DFT results

HfAuAl (space group F-43m) was studied in LDA, where its unit-cell volume (12 atoms) equals 235.3 Å³.
Within HSE06, Zn2HgTe3 (space group P3m1) is found to have a unit cell volume (6 atoms) of 186.4 Å³.